1. V3TiB8 (#191): r2SCAN, quasi-harmonic to first order, at constant pressure, with the electrons' part, if any r2SCAN isobaric heat capacity at 300 K 184 J/(mol K)
2. FeLu2C4 (#72): r²SCAN E_hull 5 meV per atom, cohesive energy of the solid 6.60 eV per atom, Fermi-level density of states 0.018 per eV per atom, bare electronic specific heat coefficient γ 0.28 mJ/(mol K²), crystal density 8.96 g/cm^3
3. VCr8 (I4/mmm): r²SCAN E_hull 6 meV per atom, cohesive energy of the solid 3.61 eV per atom, Fermi-level density of states 0.33 per eV per atom, bare electronic specific heat coefficient γ 7.02 mJ/(mol K²), crystal density 6.65 g/cm^3
4. CsIOF4 (Pnma): r²SCAN heat capacity at constant volume (50 K) 64.4 J/(mol K), heat capacity at constant volume (100 K) 97.3 J/(mol K), heat capacity at constant volume (200 K) 133.0 J/(mol K), heat capacity at constant volume (298 K) 149.8 J/(mol K), heat capacity at constant volume (600 K) 166.6 J/(mol K), heat capacity at constant volume (1000 K) 171.5 J/(mol K)
5. NaZnSiO4H (#19): r²SCAN heat capacity at constant volume (50 K) 24.0 J/(mol K), heat capacity at constant volume (100 K) 60.0 J/(mol K), heat capacity at constant volume (200 K) 104.0 J/(mol K), heat capacity at constant volume (298 K) 129.6 J/(mol K), heat capacity at constant volume (600 K) 167.2 J/(mol K), heat capacity at constant volume (1000 K) 183.2 J/(mol K)
6. V5Ti5Si6 (#38): r²SCAN E_hull 12 meV per atom, cohesive energy of the solid 5.43 eV per atom, Fermi-level density of states 0.59 per eV per atom, bare electronic specific heat coefficient γ 22.2 mJ/(mol K²), crystal density 4.90 g/cm^3
7. In2Mg2Sr2Ba (#166): r²SCAN E_hull 39 meV per atom, cohesive energy of the solid 2.33 eV per atom, Fermi-level density of states 0.31 per eV per atom, bare electronic specific heat coefficient γ 5.18 mJ/(mol K²), crystal density 3.87 g/cm^3
8. CuAg2Co2 (#12), (001) surface plane, 11.0 Å slab: PBEsol+DMFT γel 114.55 mJ/(mol K²)
9. Y5Ru4Cu (P4/mmm): r²SCAN E_hull 20 meV per atom, cohesive energy of the solid 5.28 eV per atom, Fermi-level density of states 0.51 per eV per atom, bare electronic specific heat coefficient γ 12.1 mJ/(mol K²), crystal density 7.64 g/cm^3
10. PdNiV2 (#123): r²SCAN E_hull 64 meV per atom, cohesive energy of the solid 4.70 eV per atom, Fermi-level density of states 0.94 per eV per atom, bare electronic specific heat coefficient γ 8.88 mJ/(mol K²), crystal density 8.54 g/cm^3
11. CoPrSi (#129): r²SCAN E_hull 0.0 meV per atom, Fermi-level density of states 0.31 per eV per atom, bare electronic specific heat coefficient γ 2.22 mJ/(mol K²), crystal density 6.47 g/cm^3, net magnetic moment excluding 4f moments 0.00 μB per formula unit
12. NbMnTe5 (#11): r2SCAN+rVV10 E_hull 12 meV per atom, cohesive energy of the solid 3.68 eV per atom, Fermi-level density of states 0.31 per eV per atom, bare electronic specific heat coefficient γ 5.18 mJ/(mol K²), crystal density 6.69 g/cm^3, formation energy E_f calculated with spin–orbit coupling (SOC) -0.422 eV per atom
13. CrTa2 (#139): r²SCAN E_hull 67 meV per atom, cohesive energy of the solid 6.41 eV per atom, Fermi-level density of states 0.87 per eV per atom, bare electronic specific heat coefficient γ 6.12 mJ/(mol K²), crystal density 14.44 g/cm^3, formation energy E_f calculated with spin–orbit coupling (SOC) 0.051 eV per atom
14. BaMgAl (I4/mmm): r²SCAN E_hull 48 meV per atom, cohesive energy of the solid 2.61 eV per atom, Fermi-level density of states 0.59 per eV per atom, bare electronic specific heat coefficient γ 4.17 mJ/(mol K²), crystal density 3.26 g/cm^3
15. SnZnY (#194): r²SCAN E_hull 0.0 meV per atom, cohesive energy of the solid 3.64 eV per atom, Fermi-level density of states 0.15 per eV per atom, bare electronic specific heat coefficient γ 1.08 mJ/(mol K²), crystal density 6.53 g/cm^3, formation energy E_f calculated with spin–orbit coupling (SOC) -0.687 eV per atom
16. amorphous Ta75Ti15Ba10 oxide: r2SCAN+rVV10 (remark: a learned potential made the glass) vibrational contribution to the entropy at 300 K 2.50 k_B per atom, zero-point vibrational energy (ZPVE) 70.4 meV per atom
17. arsenopyrite-type CoSb2: r²SCAN E_hull 36 meV per atom, cohesive energy of the solid 3.36 eV per atom, Fermi-level density of states 0.11 per eV per atom, bare electronic specific heat coefficient γ 0.78 mJ/(mol K²), crystal density 8.34 g/cm^3, formation energy E_f calculated with spin–orbit coupling (SOC) -0.088 eV per atom [measured: density = 8.34 g/cm³ (300 K), formation enthalpy = -13 kcal/mol (single crystal, 298 K)]
18. BaBOF3 (#14): r²SCAN heat capacity at constant volume (50 K) 25.8 J/(mol K), heat capacity at constant volume (100 K) 55.8 J/(mol K), heat capacity at constant volume (200 K) 88.8 J/(mol K), heat capacity at constant volume (298 K) 107.4 J/(mol K), heat capacity at constant volume (600 K) 133.2 J/(mol K), heat capacity at constant volume (1000 K) 142.8 J/(mol K)
19. melt-quenched amorphous Ge17Sb51Te6Se26 (at.%): r2SCAN+rVV10 (remark: a learned potential made the glass) vibrational contribution to the entropy at 300 K 5.41 k_B per atom, zero-point vibrational energy (ZPVE) 21.5 meV per atom
20. WNiP2 (#194), (10-10) surface plane, 5.7 Å slab: PBEsol+DMFT γel 8.928 mJ/(mol K²)
21. Ir3Cr (#194): PBEsol+DMFT γel 10.832 mJ/(mol K²)
22. Ti3C2O (C2/m): PBEsol+DMFT γel 5.868 mJ/(mol K²)
23. HfMnCuSe4 (#74): r²SCAN lattice vibrational entropy at 50 K 37.8 J/(mol K), lattice vibrational entropy at 100 K 104.3 J/(mol K), lattice vibrational entropy at 200 K 205.1 J/(mol K), lattice vibrational entropy at 298 K 270.2 J/(mol K), lattice vibrational entropy at 600 K 389.9 J/(mol K), lattice vibrational entropy at 1000 K 478.1 J/(mol K)
24. NiPtSi4 (#166): PBEsol+DMFT γel 4.380 mJ/(mol K²)
25. PdBaP2 (#63): r²SCAN E_hull 118 meV per atom, cohesive energy of the solid 4.10 eV per atom, Fermi-level density of states 0.31 per eV per atom, bare electronic specific heat coefficient γ 2.88 mJ/(mol K²), crystal density 5.97 g/cm^3
26. Pd8GeBi2 (#71): r²SCAN E_hull 50 meV per atom, cohesive energy of the solid 4.02 eV per atom, Fermi-level density of states 0.40 per eV per atom, bare electronic specific heat coefficient γ 10.4 mJ/(mol K²), crystal density 11.81 g/cm^3, formation energy E_f calculated with spin–orbit coupling (SOC) -0.231 eV per atom
27. InNiMg2 (#123): r²SCAN E_hull 54 meV per atom, cohesive energy of the solid 2.74 eV per atom, Fermi-level density of states 0.36 per eV per atom, bare electronic specific heat coefficient γ 3.40 mJ/(mol K²), crystal density 5.14 g/cm^3
28. PtTiTe4 (#10): PBEsol+DMFT γel 10.734 mJ/(mol K²)
29. ULa6O12 (#148): r²SCAN heat capacity at constant volume (50 K) 78 J/(mol K), heat capacity at constant volume (100 K) 198 J/(mol K), heat capacity at constant volume (200 K) 340 J/(mol K), heat capacity at constant volume (298 K) 401 J/(mol K), heat capacity at constant volume (600 K) 452 J/(mol K), heat capacity at constant volume (1000 K) 466 J/(mol K)
30. Rb(HF)(H2PO4) (Pna21): r²SCAN lattice vibrational entropy at 50 K 36 J/(mol K), lattice vibrational entropy at 100 K 82 J/(mol K), lattice vibrational entropy at 200 K 148 J/(mol K), lattice vibrational entropy at 298 K 197 J/(mol K), lattice vibrational entropy at 600 K 311 J/(mol K), lattice vibrational entropy at 1000 K 415 J/(mol K)
31. AuAgMgY (#216): r²SCAN E_hull 19 meV per atom, cohesive energy of the solid 3.60 eV per atom, Fermi-level density of states 0.54 per eV per atom, bare electronic specific heat coefficient γ 5.12 mJ/(mol K²), crystal density 8.38 g/cm^3, formation energy E_f calculated with spin–orbit coupling (SOC) -0.578 eV per atom
32. Au4AgTi (#47): r²SCAN E_hull 53 meV per atom, cohesive energy of the solid 3.77 eV per atom, Fermi-level density of states 0.50 per eV per atom, bare electronic specific heat coefficient γ 7.08 mJ/(mol K²), crystal density 15.13 g/cm^3, formation energy E_f calculated with spin–orbit coupling (SOC) -0.237 eV per atom